[r2SCAN+rVV10] AcAgCl4 (C2/m, #12): electrons per atom (filled shells, Ag 4d) = 9.9, band centre from the valence band top (filled shells, Ag 4d) = -1.79 eV, electrons per atom (filled shells, Ac 6d) = 1.5, electrons per atom (filled shells, Ac 5f) = 0.4, band centre from the valence band top (filled shells, Ac 5f) = -2.73 eV, electrons per atom (filled shells, Cl 3p) = 5.4
[HSE06 hybrid DFT] Rb3Ag2NiBr9 (P-3m1, #164): sizes of the largest moments within atomic spheres (Ni) = 1.56 μB
[r2SCAN meta-GGA] K4(H6TeO6)(P4O12)·2H2O (C2/c, #15): electron mass (along b) = 1.3 m_e, electron mass (at 7° from a) = 1.3 m_e, electron mass (at 7° from the normal to the ab plane) = 1.8 m_e
[r2SCAN with HSE06 band edges] beta-Ga2Se3, substitutional iron impurity at the gallium site (Fe_Ga), under growth conditions most conducive to the defect, on the 4a site at (0.03, 0.25, 0.5): formation energy with Fermi level in mid gap = 0.39 eV
[r2SCAN meta-GGA] BaBiO3 (R3): electrons per atom (filled shells, Ba 5p) = 5.9, band centre from the valence band top (filled shells, Ba 5p) = -11.31 eV, electrons per atom (filled shells, Bi 6s) = 1.4, band centre from the valence band top (filled shells, Bi 6s) = -8.76 eV, electrons per atom (filled shells, Bi 6p) = 1.2, band centre from the valence band top (filled shells, Bi 6p) = -3.82 eV
[DFT (PBEsol)] antiperovskite Sr3SnO (Pm-3m, #221): lowest optical phonon at the zone centre (negative if imaginary) = 83.76 cm⁻¹
[HSE06 hybrid DFT] Sr2Pt2O7 (Fd-3m): calculated gap of one spin = 2.88 eV
[r2SCAN meta-GGA] Sc3PtC4 (Immm, #71): nearest neighbours (C–C) = 1.46 Å, nearest neighbours (Pt–C) = 2.16 Å, nearest neighbours (Sc–C) = 2.31 Å